DFT results

Crystal	Functional	Remark	ΔEf [eV atom⁻¹]
Si0.48Al0.43Sc0.09O1.74 glass	DFT-r2SCAN	a learned potential made the glass	-3.042
amorphous Sb25As14Ge12S29.9Te19.1	r2SCAN+D3	a learned potential made the glass	-0.078
Se0.77Si0.14Ge0.09 glass	r2SCAN+D3	a learned potential made the glass	-0.207
silicon yttrium oxynitride glass (Y/(Si+Y) = 0.23, N/(N+O) = 0.37)	DFT-r2SCAN	a learned potential made the glass	-2.350